Task: estimate the r2SCAN meta-GGA result for CsRbCdBe2O4 in Cm.
Answer: E_f -1.91 eV/atom

Task: estimate the r2SCAN meta-GGA result for a Tl₃VSe₄(110) slab in I-43m.
Answer: surface energy 0.14 J m⁻²

Q: What does r2SCAN meta-GGA give for Tl2CuAsO4 in P21?
A: The elastic stiffness constant C11 is 30.5 GPa, the elastic stiffness constant C12 is 14.2 GPa, the elastic stiffness constant C13 is 16.9 GPa, the elastic stiffness constant C22 is 32.2 GPa, the elastic stiffness constant C23 is 20.0 GPa and the elastic stiffness constant C33 is 34.9 GPa.

Q: What does r2SCAN meta-GGA give for VCoP in Pnma?
A: The largest atomic magnetic moment is 1.23 Bohr magnetons, the volume magnetization μ0M is 0.00 T, the spin polarization ratio at the Fermi energy (absolute value) is 0.00 % and the FM stabilisation energy against the most favourable competing order is -33 meV per magnetic atom.